Simulation summary

crystal  method  result
Im-3m Nb(110) on Pnma GeS(100)  r²SCAN+rVV10  shortest interfacial contact distance 2.39 Å; interface dipole 0.261 eV
hexagonal Tc(0001) grown on hexagonal Li3As(0001)  r²SCAN+rVV10  shortest interfacial contact distance 2.41 Å; interface dipole 2.86 eV
tetragonal MoO2(100) grown on cubic LiI(100)  r²SCAN+rVV10  shortest interfacial contact distance 1.97 Å; interface dipole 0.08 eV
cubic YB12(110) grown on cubic ZnS(110)  r²SCAN+rVV10  shortest interfacial contact distance 1.95 Å; interface dipole -0.238 eV
tetragonal Nb4N5(100) grown on orthorhombic V2MoO8(010)  r²SCAN+rVV10  shortest interfacial contact distance 2.02 Å; interface dipole -3.50 eV
fcc Pd(100) grown on scheelite-type SrZnF4(001)  r²SCAN+rVV10  shortest interfacial contact distance 2.33 Å; interface dipole 0.596 eV
TaN(10-10) [P-62m] grown on rhombohedral InF3(0001)  r²SCAN+rVV10  shortest interfacial contact distance 2.04 Å; interface dipole -0.417 eV
cubic ScB12(111) grown on γ′-Cu3Al(100)  r²SCAN+rVV10  shortest interfacial contact distance 2.09 Å